When holes in Ca4P2Se (space group Fd-3m) is calculated with HSE06+SOC, the thermoelectric power (TEP) at 300 K with doping of 1e+18 per cubic centimetre is 816 μV/K, the thermoelectric power (TEP) at 300 K with doping of 1e+19 per cubic centimetre is 618 μV/K, the thermoelectric power (TEP) at 300 K with doping of 1e+20 per cubic centimetre is 419 μV/K and the thermoelectric power (TEP) at 300 K with doping of 1e+21 per cubic centimetre is 219 μV/K.
We ran r²SCAN with HSE06 band edges on Si_Ga in BaGa4O7 (space group Pmn21) (site 4b at 0.12 0.68 0.5) and found that its (+/0) thermodynamic transition level above the valence band edge is 4.55 eV and its (+/0) thermodynamic transition level below the conduction band edge is 0.03 eV.
We ran DFT (r2SCAN) on Gd2Pt3InGa4 (space group Cmc21) and found that its gadolinium 5d occupation number per atom is 2.2, its gadolinium 5d band centre (filled states only, Fermi level at zero) is -2.92 eV, its gadolinium 4f occupation number per atom is 7.1, its gadolinium 4f band centre (filled states only, Fermi level at zero) is -5.33 eV, its platinum 5d occupation number per atom is 8.9 and its platinum 5d band centre (filled states only, Fermi level at zero) is -3.71 eV.
When ordered Mg0.5Hg0.5S (space group P3m1) is calculated with r²SCAN+SOC (remark: The undoped crystal's own electrons and holes change the coefficient by 10 μV/K or more up to 10¹⁸ per cm³ at 900 K, and the second set's often at heavier doping and lower temperature too. Those values hang on the gap, and on giving electrons and holes the same relaxation time. r2SCAN usually makes a gap too narrow. HSE06 gives these bands a gap of 1.72 eV), the ratio of electrical conductivity to relaxation time at 600 K without doping is 9.3e-05 ×10¹⁸ per Ω m s and the ratio of electrical conductivity to relaxation time at 900 K without doping is 0.0066 ×10¹⁸ per Ω m s.
We ran DFT (r2SCAN) on Nb3TeS (space group P21/m) and found that its absorption cross section per particle volume (C_abs/V) for a small sphere immersed in water, 400 to 700 nm is 11 μm²/μm³ and its absorption cross section per particle volume (C_abs/V) for a small sphere immersed in water, 700 to 1350 nm is 4.1 μm²/μm³.
When In6IrSe2S (space group P1) is calculated with r²SCAN+rVV10, the plasma frequency is 1.78 eV, the Fermi-surface rms average of vF is 3.57 ×10⁵ m/s, the figure of merit ρ0λ is 61.1 ×10⁻¹⁶ Ω m², the lowest free-carrier plasma energy is 1.09 eV, the maximum plasma frequency is 2.57 eV and the resistivity scaling figure of merit ρλ for the best axis is 33.3 ×10⁻¹⁶ Ω m².
When NdGa3(BO3)4 (space group R32) (temperature: 300, mass of: B, mass: 2.0) is calculated with Boltzmann equation in r²SCAN, with B's mass set to 2, the orientation-averaged phonon thermal conductivity at 300 K from the Boltzmann transport equation using r²SCAN and a modified mass for one element is 5.03 W/m-K, the lattice thermal conductivity along the most conductive direction at 300 K (BTE, r2SCAN, atomic mass of one element changed) is 5.66 W/m-K, the κ_lat along the lowest-conductivity axis (T = 300 K, BTE, r²SCAN, mass of one atomic species changed) is 4.71 W/m-K, the ratio of κph along the most conductive direction to that along the least conductive at 300 K with one element assigned a different mass (Boltzmann transport, r²SCAN meta-GGA) is 1.20, the mean phonon thermal conductivity of the isotopically pure crystal at 300 K from the Boltzmann transport equation in r2SCAN, with the mass of one element altered is 5.09 W/m-K and the mean phonon Γ/ω at 300 K (r2SCAN BTE, atomic mass of one species altered) is 1.89 %.
We ran r²SCAN shifted to the HSE06 gap on AcMgON (space group Pca21) and found that its static index of refraction (electronic only) is 2.25, its electronic part of the relative permittivity (εel) is 5.05, its refractive index n (λ = 589 nm) is 2.40, its Δn(λ → ∞) is 0.059, its Δn(589 nm) is 0.129 and its absorption threshold for vertical transitions at α = 1 μm⁻¹ is 2.40 eV.
When InMo3Se3 (space group P63/m) is calculated with DFT (r2SCAN), the bulk modulus is 40 GPa.
When 1T-PdTe2(0001)/zinc-blende AlSb(110) is calculated with r²SCAN+rVV10 with HSE06 band edges (remark: this method failed a lab check: a barrier's change between two metals on one substrate), the Schottky barrier Φn is 1.04 eV and the Schottky barrier Φp is 0.519 eV.
When silver fluoborate (space group Pnma) is calculated with DFT (r2SCAN), the pressure coefficient of the highest-frequency mode is 3.8 cm-1/GPa, the mode gamma of the highest-energy phonon is 0.14, the γ_min for phonon modes with ω ≥ 50 cm-1 is 0.09 and the bulk modulus (K) is 42 GPa.
When Li4V2OF7 (space group Cm) is calculated with r²SCAN+U shifted to the HSE06 gap, the calculated optical absorption onset relative to Eg is 0.03 eV, the absorption threshold for vertical transitions at α = 10 μm⁻¹ is 1.36 eV and the 589 nm absorption coefficient due to k-conserving transitions is 0.00 per μm.
When Ca5InAl5 (0001) (space group P-6m2) is calculated with RPBE, the E_ads(N) from RPBE is -0.71 eV.
We ran DFT (r2SCAN) on Na2CaNbF8 (space group I-4m2) and found that its closest Nb–F contact distance is 2.11 Å, its closest Ca–F contact distance is 2.33 Å and its closest Na–F contact distance is 2.36 Å.
When Y3O (space group R-3c) is calculated with DFT (r2SCAN), the volume is 23 A^3/atom.
When ScNi6Ge4 (space group R-3m) is calculated with DFT (r2SCAN), the ρ is 8.16 g/cm3, the E_hull (compound itself excluded from the hull) is 84 meV atom⁻¹, the atomisation energy per atom is 4.67 eV atom⁻¹ and the DOS at the Fermi level is 0.79 per eV per atom.